Simulation summary

formula; symmetry; case; theory; remark; result
Rb2AgHgCl6; P21/c; -; r²SCAN+rVV10; -; "energy above hull 28 meV/atom; cohesive energy 2.74 eV/atom; density 4.10 g/cm³; formation energy with spin-orbit coupling -1.390 eV/atom"
O'3-NaNiO2; C2/m; -; DFT (r2SCAN); the magnetic order is undecided; magnetic moment 0.25 μB/atom
GaAlP2; C2/m; -; SG4; -; "transverse speed of sound in a polycrystal 3.760 km/s; elastic Debye temperature 455.5 K"
P42/mnm NiF2(100) on P-3m1 HfS2(0001); -; -; r²SCAN+rVV10; -; "work of separation 0.27 J/m²; shortest distance across 2.99 Å; interface dipole 0.47 eV"
Mg2Rh12As7; P-6; -; DFT (r2SCAN); -; "nearest neighbours (Rh–As) 2.34 Å; nearest neighbours (Mg–Rh) 3.01 Å"
cubic HgF₂(111)/hexagonal ZnO(0001)A; -; -; r²SCAN+rVV10; -; "work of separation 1.86 J/m²; shortest distance across 2.10 Å; interface dipole -0.0373 eV"
CsKHgF₆; P3m1; -; DFT (r2SCAN); -; formation energy -1.94 eV/atom
WAl5; P6322; -; DFT (r2SCAN); -; mean Bader charge (Al) 0.74 e
filled skutterudite ThFe₄P₁₂; -; -; DFT (r2SCAN); -; electron effective mass 1.50 m_e
C₁₀H₈CaO₁₁Zn; P2/c; -; r²SCAN+rVV10; -; "energy above hull 121 meV/atom; cohesive energy 5.25 eV/atom; density 2.28 g/cm³"
Re₂MoS₅Te; P3m1; -; N12; -; magnetic moment 0.05 μB/atom
CoNi₃Ga₄Ge₄; I-42m; -3.6% uniaxial strain along [110]; DFT-PBEsol; -; lowest optical phonon at the zone centre (negative if imaginary) 84.42 cm⁻¹
Si-I; -; complex formed by Ge at a substitutional site and interstitial F; hybrid DFT (HSE06); -; "binding energy (positive if they attract) (Ge_Si(0) + F_i(+1) → Ge_Si–F_i(+1)) -0.01 eV; binding energy (positive if they attract) (Ge_Si(0) + F_i(-1) → Ge_Si–F_i(-1)) 0.06 eV"
Pd₈CuP₂; C2/m; -; DFT (r2SCAN); -; "width of hyperbolic range 0.00 eV; mean interband ε2 from 800 to 2500 nm 38"
SnSiP₃; Pnma; holes; r²SCAN with spin–orbit coupling; The undoped crystal's own electrons and holes change the coefficient by 10 μV/K or more up to 10²¹ per cm³ at 300 K, up to 10²¹ at 600 K and up to 10²¹ at 900 K, and the second set's often at heavier doping and lower temperature too. Those values, of which some even have their sign reversed, hang on the overlap, and on giving electrons and holes the same relaxation time. r2SCAN can close a real gap. HSE06 gives these bands no gap; "Seebeck coefficient at 900 K (doping 1e+18 per cm³) -4 μV/K; Seebeck coefficient at 900 K (doping 1e+19 per cm³) -4 μV/K; Seebeck coefficient at 900 K (doping 1e+20 per cm³) -4 μV/K; Seebeck coefficient at 900 K (doping 1e+21 per cm³) -6 μV/K"
Sr₃Zn₄Ge₂; C2/m; -; DFT (r2SCAN); -; "field gradient Vzz (Ge) 1.78 ×10²¹ V/m²; field gradient's asymmetry (Ge) 0.09; quadrupole coupling size (Ge) 8.45 MHz; highest NQR line (Ge) 1.41 MHz"
(100) K₂Sn₃Te₅ surface; C2/m; 13.6 Å film; DFT (r2SCAN); -; surface electron affinity 3.49 eV
Rh₂GeSb; Pmn2₁; -; DFT (r2SCAN); -; "absorption of a small sphere in water (400 to 700 nm) 12 μm²/μm³; absorption of a small sphere in water (700 to 1350 nm) 3.1 μm²/μm³"
non-crystalline Hf₀.₅₁Al₀.₃₄Ti₀.₁₅O₁.₈₃; -; -; r²SCAN+rVV10; "a learned potential made the glass; this method failed its lab check; its conductivities tend to be low"; Allen-Feldman thermal conductivity (600 K) 1.14 W/(m K)
non-crystalline Al₀.₇₆Ta₀.₂₄O₁.₇₄; -; -; r²SCAN+rVV10; "a learned potential made the glass; this method failed its lab check; its conductivities tend to be low"; Allen-Feldman thermal conductivity (600 K) 1.29 W/(m K)
K₆NpO₆; R-3; -; DFT (r2SCAN); -; "nearest neighbours (Np–O) 2.10 Å; nearest neighbours (K–O) 2.62 Å"
TmFe₄B; P6/mmm; -; DFT-PBEsol; -; "current weighted mean free path at 300 K 6.0 nm; currents spin polarisation towards the majority 70 %"
Mg₃Pd₂AuIn₃; P-62m; -; DFT (r2SCAN); -; "quadrupole coupling size (Pd) 4.04 MHz; highest NQR line (Pd) 1.21 MHz; field gradient Vzz (In) 3.85 ×10²¹ V/m²; field gradient's asymmetry (In) 0.80; quadrupole coupling size (In) 71.9 MHz; highest NQR line (In) 11.3 MHz"
HfZrTiSe6; P312; +1.5% biaxial strain in the (0001) plane; HSE06+D3; -; strain normal to the (0001) plane -0.621 %